Simulation summary

## Zr2TaRu6Sn3 [Cmmm]
HSE06 results
unit cell volume: 394.3 Å³
number of atoms in the cell: 24
volume per atom: 16.43 Å³

## In2Ga4PSb4As [Pm]
PBE results
cell volume V: 351.0 Å³
number of formula units Z: 1

## Mn2IrIn [F-43m]
r²SCAN+rVV10 results
remark: not the ground state
unit cell volume: 251.4 Å³
number of atoms in the cell: 16

## L12 AgPt3 [Pm-3m]
EAM (force field) results
unit cell volume: 60.25 Å³
number of formula units Z: 1

## AlCd2InO5 [P63/mmc]
SevenNet-0 (machine-learned potential) results
volume of the conventional unit cell (18 atoms): 253.4 Å³

## GaAl4PAs4 [Imm2]
PET-OMAD-S (machine-learned potential) results
unit-cell volume: 446.6 Å³
number of atoms in the cell: 20

## AuAlSn [P4/nmm]
r2SCAN results
cell volume V: 120.5 Å³
number of atoms in the cell: 6

## ZnPbS2 [P4/mmm]
r2SCAN results
unit cell volume (4 atoms): 87.35 Å³
volume per atom: 21.84 Å³

## PbMg5SeTe5 [P3m1]
PBE results
unit cell volume: 420.4 Å³
number of formula units Z: 1

## Sn7S6Se [R-3]
mBEEF results
volume of the conventional unit cell (hexagonal axes): 1059 Å³
number of atoms in the cell: 42
volume per atom: 25.22 Å³

## NbZrO4 [P-4m2]
PBEsol results
volume of the unit cell: 64.07 Å³
number of atoms in the cell: 6
volume per atom: 10.68 Å³

## Sc2AlN3 [C2/m]
PBE results
unit cell volume (24 atoms): 253.3 Å³

## hexagonal Li3Sb [P63/mmc]
rSCAN results
unit cell volume (Z = 2): 159.0 Å³

## Sn5STe4 [R-3m]
PBEsol results
unit-cell volume (hexagonal axes, 30 atoms): 882.7 Å³

## Y2CuGe3 [Fmmm]
PBEsol results
unit-cell volume (Z = 8): 925.9 Å³

## Pt5Ag [Cmmm]
r2SCAN results
unit-cell volume (Z = 2): 186.6 Å³
volume per atom: 15.55 Å³

## löllingite (FeAs2)
LAK results
conventional cell volume (6 atoms): 93.91 Å³
volume per atom: 15.65 Å³

## ZrSe [Cmcm]
PBEsol results
unit cell volume (8 atoms): 154.1 Å³

## Cu2HgSnSeS3 [Cm]
HSE06 results
volume of the conventional unit cell (Z = 2): 358.2 Å³

## ScSbSeTe2 [P21/m]
PET-OMAD-S+D3(BJ) (machine-learned potential) results
cell volume V (10 atoms): 269.9 Å³
volume per atom: 26.99 Å³

## InCu [P63/mmc]
r²SCAN-L results
unit-cell volume (4 atoms): 76.63 Å³

## NaCl-type SnSe
LDA results
cell volume V (Z = 4): 204.2 Å³

## full-Heusler Ru2HfSn
LAK results
unit cell volume: 272.6 Å³
number of atoms in the cell: 16

## Ti4AlC2S [P-6m2]
r2SCAN results
unit-cell volume (8 atoms): 105.6 Å³
volume per atom: 13.19 Å³